orthorhombic BeCdTe2 (Pmc21, orthorhombic) was studied in r2SCAN, where its refractive indices for light polarised (along a) equals 2.640, its refractive indices for light polarised (along b) equals 2.713 and its refractive indices for light polarised (along c) equals 2.714.
ZnIn2Te3Se (P1) was studied in r2SCAN, where its refractive indices for light polarised (at θ = 50° from z and φ = −134° from x) equals 2.817, its refractive indices for light polarised (at θ = 43° from z and φ = 19° from x) equals 2.914 and its refractive indices for light polarised (at θ = 76° from z and φ = 124° from x) equals 2.936.
Within r2SCAN, monoclinic HfCaSi2O7 (C2, monoclinic) is found to have a refractive indices for light polarised (at θ = 19° from z and φ = 180° from x) of 1.735, a refractive indices for light polarised (along b) of 1.771 and a refractive indices for light polarised (at θ = 71° from z and φ = 0° from x) of 1.781.
Within r2SCAN, monoclinic Ga2Se2S (Cc, monoclinic) is found to have a refractive indices for light polarised (at θ = 74° from z and φ = 0° from x) of 2.459, a refractive indices for light polarised (along b) of 2.514 and a refractive indices for light polarised (at θ = 16° from z and φ = 180° from x) of 2.527.
triclinic Bi10Ca2O17 (P1, triclinic) was studied in r2SCAN, where its refractive indices for light polarised (at θ = 15° from z and φ = 151° from x) equals 2.204, its refractive indices for light polarised (at θ = 75° from z and φ = −19° from x) equals 2.353 and its refractive indices for light polarised (at θ = 87° from z and φ = −109° from x) equals 2.409.
rhombohedral ScSbSe3 (R3m, rhombohedral) was studied in r²SCAN and r²SCAN+rVV10, where its refractive indices for light polarised (across c) equals 3.715 and its refractive indices for light polarised (along c) equals 2.985.
Within r2SCAN, tetragonal LiBa4CuO10C2 (I-42m, tetragonal) is found to have a refractive indices for light polarised (across c) of 1.943 and a refractive indices for light polarised (along c) of 1.844.
monoclinic Ag2SiSe3 (Cc, monoclinic) was studied in r2SCAN, where its refractive indices for light polarised (at θ = 81° from z and φ = 180° from x) equals 2.593, its refractive indices for light polarised (at θ = 9° from z and φ = 0° from x) equals 2.837 and its refractive indices for light polarised (along b) equals 2.881.
tetragonal Ga2SrTe4 (I422, tetragonal) was studied in r²SCAN and r²SCAN+rVV10, where its refractive indices for light polarised (across c) equals 2.729 and its refractive indices for light polarised (along c) equals 3.208.
Within r2SCAN, ZnTe (P63mc) is found to have a refractive indices for light polarised (across c) of 2.788 and a refractive indices for light polarised (along c) of 2.793. As measured, ZnTe (F-43m) has a refractive index of 2.7 (n_infinity, electronic long-wavelength limit). As measured, ZnTe (cubic, point group -43m, F-43m) has a refractive index of 2.93 (single crystal, at 690 nm).
Within r2SCAN, tetragonal B2AsP (P-4m2, tetragonal) is found to have a refractive indices for light polarised (across c) of 3.010 and a refractive indices for light polarised (along c) of 3.018.
Within r2SCAN, La3Ga5GeO14 (P321) is found to have a refractive indices for light polarised (across c) of 1.950 and a refractive indices for light polarised (along c) of 1.952.
tetragonal BiSr4SbO (I4mm, tetragonal) was studied in r²SCAN and r²SCAN+rVV10, where its refractive indices for light polarised (across c) equals 2.789 and its refractive indices for light polarised (along c) equals 2.696.
Within r2SCAN, Ba3Ga3TaSi2O14 (P321) is found to have a refractive indices for light polarised (across c) of 1.804 and a refractive indices for light polarised (along c) of 1.849.
rhombohedral ZnMg4Se5 (R3m, rhombohedral) was studied in r2SCAN, where its refractive indices for light polarised (across c) equals 2.164 and its refractive indices for light polarised (along c) equals 2.132.